DFT results

formula	space group	functional	result
LaThAl6	P-6m2	DFT-r2SCAN	unit cell volume (Z = 1) 173.3 Å³
CaSc2ZrO6	R-3	MS1	conventional cell volume (hexagonal axes, 30 atoms) 432.8 Å³
Y6Al2ON	Fm-3m	DFT-r2SCAN	unit-cell volume 852.8 Å³; number of formula units Z 4; volume per atom 21.32 Å³
WNi	P4/mmm	PET-OMat-S (machine-learned potential)	unit cell volume 26.74 Å³; number of atoms in the cell 2
Ba2OBr2	Ibam	vdW-DF-cx	unit cell volume (Z = 4) 615.6 Å³
Ba2ZnTeO6	Fm-3m	SevenNet-0 (machine-learned potential)	unit cell volume (Z = 4) 563.8 Å³
Hg2Zn4TeSSe4	C2	DFT-HSE06	unit cell volume 610.9 Å³; number of atoms in the cell 24
C8H10N2O6	P1	r2SCAN+D3(BJ)	unit-cell volume (26 atoms) 232.7 Å³; volume per atom 8.949 Å³
HgGe22P6H6	R-3	DFT-r2SCAN	cell volume V (hexagonal axes) 2528 Å³; number of atoms in the cell 105
CeIBrF	R3m	r2SCAN+rVV10	cell volume V (hexagonal axes) 340.6 Å³; number of formula units Z 3
K2TiS3	C2/c	r2SCAN+rVV10	cell volume (Z = 4) 622.6 Å³
BaSrHf2O6	Fm-3m	DFT-r2SCAN	volume of the conventional unit cell (40 atoms) 565.8 Å³
manganese tetraboride	Pnnm	DFT-r2SCAN	conventional cell volume 72.10 Å³; number of formula units Z 2; volume per atom 7.210 Å³
TiIrCoCu	F-43m	vdW-DF-cx	volume of the unit cell 204.7 Å³; number of formula units Z 4
MgCd5S6	R3	DFT-PBEsol	volume of the unit cell (hexagonal axes) 876.0 Å³; number of formula units Z 3; volume per atom 24.33 Å³
Rb3K2LiAs2	R-3m	DFT-r2SCAN	conventional cell volume (hexagonal axes) 820.6 Å³; number of formula units Z 3; volume per atom 34.19 Å³
Au5InSb	P4/mmm	DFT-r2SCAN	unit-cell volume (Z = 1) 142.1 Å³
Pb3(BO3)2	P-1	DFT-r2SCAN	unit cell volume (22 atoms) 331.1 Å³
ordered ZnS0.5Se0.5	R-3m	DFT-PBEsol	conventional cell volume (hexagonal axes) 408.6 Å³; number of atoms in the cell 24; volume per atom 17.02 Å³
vacancy-ordered double perovskite cesium titanium(IV) chloride	-	PET-OMat-S+D3(BJ) (machine-learned potential)	volume of the unit cell 1081 Å³; number of atoms in the cell 36; volume per atom 30.03 Å³
AlInV2O8	C2/m	AM05	unit cell volume 294.8 Å³; number of atoms in the cell 24
lanthanum monoxide	I-43m	r2SCAN+D4	unit-cell volume 415.0 Å³; number of atoms in the cell 16; volume per atom 25.94 Å³
Mo3Sb7	Im-3m	revPBE	cell volume V (40 atoms) 914.0 Å³
Pd2GeSi	Pmm2	PET-OMat-S (machine-learned potential)	volume of the conventional unit cell 67.63 Å³; number of formula units Z 1